[r²SCAN] Mn2RhCu (I4/mmm): volume of the unit cell (8 atoms) = 106.6 Å³, volume per atom = 13.33 Å³
[r²SCAN] orthorhombic Sr₂PtAuIn₄ (#38): volume of the unit cell (16 atoms) = 402.6 Å³, volume per atom = 25.16 Å³